DFT results

crystal & symmetry & method & net spin moment [μ_B/atom] \\
\hline
Ag2SeO3 & P21/c & r2SCAN+rVV10 & 0.00 \\
Ba$_2$ZnFeO$_6$ (barium zinc iron oxide) & #225 & r2SCAN+U & 0.40 \\
Cu$_2$SnSe$_2$S & #36 & HSE06+D3 & 0.00 \\
C$_{16}$H$_{32}$CuN$_{14}$O$_6$ & #2 & r2SCAN+rVV10 & 0.01 \\
Ca$_3$CuO$_4$ (calcium copper oxide) & #47 & r²SCAN & 0.00 \\
TlPuBr$_5$ (thallium plutonium bromide) & #15 & r2SCAN+U & 0.00 \\
CoPt$_2$ intermetallic & #62 & r²SCAN & 0.95 \\
MnCoIn intermetallic & #107 & GGA-PBEsol & 1.63 \\
Lu(SeO3)F & P-1 & r²SCAN & 0.00 \\
Ca$_6$Ir$_2$Au intermetallic & #71 & r²SCAN & 0.03 \\
Cu$_3$TiTa$_3$O$_{11}$ (copper titanium tantalum oxide) & #167 & r2SCAN+U & 0.00 \\
RuSb (ruthenium antimonide) & #62 & r²SCAN & 0.00 \\